Calculations on holes in CdZnSi2P4 (I-4) with r2SCAN with spin–orbit coupling yield a highest power factor over relaxation time (300 K) of 22 ×10¹⁰ W/(m K² s), a highest power factor over relaxation time (600 K) of 61 ×10¹⁰ W/(m K² s) and a highest power factor over relaxation time (900 K) of 88 ×10¹⁰ W/(m K² s).
With r2SCAN with spin–orbit coupling, we obtain for p-type conduction in TaCa$_2$Na$_3$O$_6$ (Fddd) a highest power factor over relaxation time (300 K) of 14 ×10¹⁰ W/(m K² s) and a highest power factor over relaxation time (600 K) of 17 ×10¹⁰ W/(m K² s).
Calculations on holes in GaGeSe (R-3m) with r2SCAN with spin–orbit coupling (remark: The undoped crystal's own electrons and holes change the coefficient by 10 μV/K or more up to 10¹⁸ per cm³ at 900 K, and the second set's often at heavier doping and lower temperature too. Those values hang on the gap, and on giving electrons and holes the same relaxation time. r2SCAN usually makes a gap too narrow. HSE06 gives these bands a gap of 0.98 eV) yield a highest power factor over relaxation time (300 K) of 6.3 ×10¹⁰ W/(m K² s), a highest power factor over relaxation time (600 K) of 16 ×10¹⁰ W/(m K² s) and a highest power factor over relaxation time (900 K) of 31 ×10¹⁰ W/(m K² s).
With r2SCAN with spin–orbit coupling, we obtain for mobile electrons in TaLaSr$_2$O$_6$ (P2$_1$/c) a highest power factor over relaxation time (with a coefficient of at least 100 microvolt per K, 300 K) of 5.2 ×10¹⁰ W/(m K² s).
Calculations on p-type conduction in CaAl2Si2-type Mg$_2$BaAs$_2$ with HSE06 with spin–orbit coupling yield a highest power factor over relaxation time (with a coefficient of at least 100 microvolt per K, 600 K) of 27 ×10¹⁰ W/(m K² s).
Calculations on mobile electrons in Zr$_3$Lu$_4$O$_{12}$ (P-1) with r2SCAN with spin–orbit coupling yield a highest power factor over relaxation time (300 K) of 6.6 ×10¹⁰ W/(m K² s), a highest power factor over relaxation time (600 K) of 13 ×10¹⁰ W/(m K² s) and a highest power factor over relaxation time (900 K) of 15 ×10¹⁰ W/(m K² s).
Calculations on mobile electrons in Al$_2$MgSe$_4$ (R-3m) with r2SCAN with spin–orbit coupling yield a highest power factor over relaxation time (with a coefficient of at least 100 microvolt per K, 300 K) of 2.0 ×10¹⁰ W/(m K² s).
With HSE06 with spin–orbit coupling, we obtain for mobile electrons in AlGaZnTe$_4$ (I-4) a highest power factor over relaxation time (300 K) of 4.5 ×10¹⁰ W/(m K² s), a highest power factor over relaxation time (600 K) of 18 ×10¹⁰ W/(m K² s) and a highest power factor over relaxation time (900 K) of 37 ×10¹⁰ W/(m K² s).
With HSE06 with spin–orbit coupling, we obtain for p-type conduction in Ca$_2$NH (Fd-3m) a highest power factor over relaxation time (300 K) of 17 ×10¹⁰ W/(m K² s), a highest power factor over relaxation time (600 K) of 23 ×10¹⁰ W/(m K² s) and a highest power factor over relaxation time (900 K) of 25 ×10¹⁰ W/(m K² s).
With r2SCAN with spin–orbit coupling, we obtain for electrons in the conduction band of monoclinic sodium hexafluoroscandate (No. 14) (remark: The electrons are so heavy that they may hop rather than move in bands, which the calculation assumes) a highest power factor over relaxation time (300 K) of 0.99 ×10¹⁰ W/(m K² s), a highest power factor over relaxation time (600 K) of 1.0 ×10¹⁰ W/(m K² s) and a highest power factor over relaxation time (900 K) of 1.6 ×10¹⁰ W/(m K² s).
With HSE06 with spin–orbit coupling, we obtain for p-type conduction in ZnSr$_2$PN (P2$_1$/m) a highest power factor over relaxation time (300 K) of 9.2 ×10¹⁰ W/(m K² s), a highest power factor over relaxation time (600 K) of 22 ×10¹⁰ W/(m K² s) and a highest power factor over relaxation time (900 K) of 32 ×10¹⁰ W/(m K² s).
With r2SCAN with spin–orbit coupling, we obtain for p-type conduction in CuYCaSe$_3$ (Cmcm) a highest power factor over relaxation time (300 K) of 6.6 ×10¹⁰ W/(m K² s), a highest power factor over relaxation time (600 K) of 19 ×10¹⁰ W/(m K² s) and a highest power factor over relaxation time (900 K) of 30 ×10¹⁰ W/(m K² s).
With HSE06 with spin–orbit coupling, we obtain for holes in Cd2GeAs4 (Pnma) a highest power factor over relaxation time (300 K) of 6.6 ×10¹⁰ W/(m K² s), a highest power factor over relaxation time (600 K) of 20 ×10¹⁰ W/(m K² s) and a highest power factor over relaxation time (900 K) of 33 ×10¹⁰ W/(m K² s).
Calculations on mobile electrons in P$_2$TeSe$_6$ (R3) with r2SCAN with spin–orbit coupling (remark: The undoped crystal's own electrons and holes change the coefficient by 10 μV/K or more up to 10¹⁸ per cm³ at 900 K, and the second set's often at heavier doping and lower temperature too. Those values hang on the gap, and on giving electrons and holes the same relaxation time. r2SCAN usually makes a gap too narrow. HSE06 gives these bands a gap of 1.58 eV) yield a highest power factor over relaxation time (300 K) of 8.8 ×10¹⁰ W/(m K² s), a highest power factor over relaxation time (600 K) of 13 ×10¹⁰ W/(m K² s) and a highest power factor over relaxation time (900 K) of 16 ×10¹⁰ W/(m K² s).
Calculations on p-type conduction in Ba$_3$B$_2$N$_4$ (P2$_1$2$_1$2$_1$) with r2SCAN with spin–orbit coupling (remark: The holes are so heavy that they may hop rather than move in bands, which the calculation assumes) yield a highest power factor over relaxation time (300 K) of 9.2 ×10¹⁰ W/(m K² s), a highest power factor over relaxation time (600 K) of 10 ×10¹⁰ W/(m K² s) and a highest power factor over relaxation time (900 K) of 9.9 ×10¹⁰ W/(m K² s).
Calculations on p-type conduction in Al$_2$GeSe (I-42d) with r2SCAN with spin–orbit coupling yield a highest power factor over relaxation time (300 K) of 30 ×10¹⁰ W/(m K² s), a highest power factor over relaxation time (600 K) of 61 ×10¹⁰ W/(m K² s) and a highest power factor over relaxation time (900 K) of 82 ×10¹⁰ W/(m K² s).
With r2SCAN with spin–orbit coupling, we obtain for p-type conduction in defect chalcopyrite In$_2$CdTe$_4$ a highest power factor over relaxation time (300 K) of 6.1 ×10¹⁰ W/(m K² s), a highest power factor over relaxation time (600 K) of 19 ×10¹⁰ W/(m K² s) and a highest power factor over relaxation time (900 K) of 33 ×10¹⁰ W/(m K² s).
With r2SCAN with spin–orbit coupling, we obtain for mobile electrons in B1 RbH a highest power factor over relaxation time (300 K) of 12 ×10¹⁰ W/(m K² s), a highest power factor over relaxation time (600 K) of 34 ×10¹⁰ W/(m K² s) and a highest power factor over relaxation time (900 K) of 61 ×10¹⁰ W/(m K² s).
Calculations on mobile electrons in Ba$_2$Sb$_2$O$_2$Se$_3$ (C2/m) with r2SCAN with spin–orbit coupling (remark: The undoped crystal's own electrons and holes change the coefficient by 10 μV/K or more up to 10¹⁸ per cm³ at 900 K, and the second set's often at heavier doping and lower temperature too. Those values hang on the gap, and on giving electrons and holes the same relaxation time. r2SCAN usually makes a gap too narrow. HSE06 gives these bands a gap of 1.39 eV) yield a highest power factor over relaxation time (300 K) of 18 ×10¹⁰ W/(m K² s), a highest power factor over relaxation time (600 K) of 29 ×10¹⁰ W/(m K² s) and a highest power factor over relaxation time (900 K) of 35 ×10¹⁰ W/(m K² s).
Calculations on mobile electrons in AlSiO$_3$ (P-31m) with HSE06 with spin–orbit coupling yield a highest power factor over relaxation time (300 K) of 36 ×10¹⁰ W/(m K² s), a highest power factor over relaxation time (600 K) of 51 ×10¹⁰ W/(m K² s) and a highest power factor over relaxation time (900 K) of 57 ×10¹⁰ W/(m K² s).
With HSE06 with spin–orbit coupling, we obtain for mobile electrons in InScO$_3$ (R-3) a highest power factor over relaxation time (300 K) of 2.7 ×10¹⁰ W/(m K² s), a highest power factor over relaxation time (600 K) of 7.4 ×10¹⁰ W/(m K² s) and a highest power factor over relaxation time (900 K) of 13 ×10¹⁰ W/(m K² s).
Calculations on p-type conduction in In$_2$TeSe$_2$ (C2/m) with r2SCAN with spin–orbit coupling (remark: The undoped crystal's own electrons and holes change the coefficient by 10 μV/K or more up to 10¹⁸ per cm³ at 600 K and up to 10¹⁹ at 900 K, and the second set's often at heavier doping and lower temperature too. Those values, of which some even have their sign reversed, hang on the gap, and on giving electrons and holes the same relaxation time. r2SCAN usually makes a gap too narrow. HSE06 gives these bands a gap of 0.91 eV) yield a highest power factor over relaxation time (300 K) of 9.9 ×10¹⁰ W/(m K² s), a highest power factor over relaxation time (600 K) of 15 ×10¹⁰ W/(m K² s) and a highest power factor over relaxation time (900 K) of 18 ×10¹⁰ W/(m K² s).
With r2SCAN with spin–orbit coupling, we obtain for p-type conduction in MgLaBaSbO$_6$ (F-43m) a highest power factor over relaxation time (300 K) of 34 ×10¹⁰ W/(m K² s), a highest power factor over relaxation time (600 K) of 56 ×10¹⁰ W/(m K² s) and a highest power factor over relaxation time (900 K) of 67 ×10¹⁰ W/(m K² s).
Calculations on p-type conduction in TiZrSe$_4$ (P2/m) with HSE06 with spin–orbit coupling yield a highest power factor over relaxation time (with a coefficient of at least 100 microvolt per K, 300 K) of 6.0 ×10¹⁰ W/(m K² s).
With r2SCAN with spin–orbit coupling, we obtain for p-type conduction in fergusonite NbHoO$_4$ a highest power factor over relaxation time (300 K) of 10 ×10¹⁰ W/(m K² s), a highest power factor over relaxation time (600 K) of 25 ×10¹⁰ W/(m K² s) and a highest power factor over relaxation time (900 K) of 32 ×10¹⁰ W/(m K² s).
With r2SCAN with spin–orbit coupling, we obtain for electrons in CuSi2P3 (Imm2) (remark: The undoped crystal's own electrons and holes change the coefficient by 10 μV/K or more up to 10²⁰ per cm³ at 300 K, up to 10²⁰ at 600 K and up to 10²⁰ at 900 K, and the second set's often at heavier doping and lower temperature too. Those values hang on the overlap, and on giving electrons and holes the same relaxation time. r2SCAN can close a real gap. HSE06 gives these bands a gap of 0.27 eV) a highest power factor over relaxation time (300 K) of 13 ×10¹⁰ W/(m K² s), a highest power factor over relaxation time (600 K) of 40 ×10¹⁰ W/(m K² s) and a highest power factor over relaxation time (900 K) of 69 ×10¹⁰ W/(m K² s).
With r2SCAN with spin–orbit coupling, we obtain for p-type conduction in SrP$_3$ (C2/m) (remark: The undoped crystal's own electrons and holes change the coefficient by 10 μV/K or more up to 10¹⁸ per cm³ at 600 K and up to 10¹⁹ at 900 K, and the second set's often at heavier doping and lower temperature too. Those values, of which some even have their sign reversed, hang on the gap, and on giving electrons and holes the same relaxation time. r2SCAN usually makes a gap too narrow. HSE06 gives these bands a gap of 0.96 eV) a highest power factor over relaxation time (300 K) of 14 ×10¹⁰ W/(m K² s), a highest power factor over relaxation time (600 K) of 26 ×10¹⁰ W/(m K² s) and a highest power factor over relaxation time (900 K) of 32 ×10¹⁰ W/(m K² s).
With r2SCAN with spin–orbit coupling, we obtain for mobile electrons in BiLaS$_3$ (P2$_1$/m) (remark: The undoped crystal's own electrons and holes change the coefficient by 10 μV/K or more up to 10¹⁸ per cm³ at 900 K, and the second set's often at heavier doping and lower temperature too. Those values hang on the gap, and on giving electrons and holes the same relaxation time. r2SCAN usually makes a gap too narrow. HSE06 gives these bands a gap of 1.32 eV) a highest power factor over relaxation time (300 K) of 4.7 ×10¹⁰ W/(m K² s), a highest power factor over relaxation time (600 K) of 12 ×10¹⁰ W/(m K² s) and a highest power factor over relaxation time (900 K) of 17 ×10¹⁰ W/(m K² s).
Calculations on p-type conduction in Zn$_2$CdMgS$_4$ (I-42m) with HSE06 with spin–orbit coupling yield a highest power factor over relaxation time (300 K) of 18 ×10¹⁰ W/(m K² s), a highest power factor over relaxation time (600 K) of 52 ×10¹⁰ W/(m K² s) and a highest power factor over relaxation time (900 K) of 84 ×10¹⁰ W/(m K² s).
Calculations on mobile electrons in MgBaSi (P4/nmm) with r2SCAN with spin–orbit coupling (remark: The undoped crystal's own electrons and holes change the coefficient by 10 μV/K or more up to 10²⁰ per cm³ at 300 K, up to 10²⁰ at 600 K and up to 10²⁰ at 900 K, and the second set's often at heavier doping and lower temperature too. Those values, of which some even have their sign reversed, hang on the overlap, and on giving electrons and holes the same relaxation time. r2SCAN can close a real gap. HSE06 gives these bands no gap) yield a highest power factor over relaxation time (300 K) of 1.1 ×10¹⁰ W/(m K² s), a highest power factor over relaxation time (600 K) of 5.6 ×10¹⁰ W/(m K² s) and a highest power factor over relaxation time (900 K) of 12 ×10¹⁰ W/(m K² s).
With HSE06 with spin–orbit coupling, we obtain for mobile electrons in Ti$_4$Ba$_2$O$_9$F$_2$ (C2/m) a highest power factor over relaxation time (300 K) of 11 ×10¹⁰ W/(m K² s), a highest power factor over relaxation time (600 K) of 16 ×10¹⁰ W/(m K² s) and a highest power factor over relaxation time (900 K) of 21 ×10¹⁰ W/(m K² s).
With r2SCAN with spin–orbit coupling, we obtain for p-type conduction in ZnHg$_2$O$_3$ (Cmc2$_1$) (remark: The undoped crystal's own electrons and holes change the coefficient by 10 μV/K or more up to 10²⁰ per cm³ at 300 K, up to 10²⁰ at 600 K and up to 10²¹ at 900 K, and the second set's often at heavier doping and lower temperature too. Those values, of which some even have their sign reversed, hang on the gap, and on giving electrons and holes the same relaxation time. r2SCAN usually makes a gap too narrow. HSE06 gives these bands a gap of 0.08 eV) a highest power factor over relaxation time (300 K) of 7.0 ×10¹⁰ W/(m K² s), a highest power factor over relaxation time (600 K) of 23 ×10¹⁰ W/(m K² s) and a highest power factor over relaxation time (900 K) of 33 ×10¹⁰ W/(m K² s).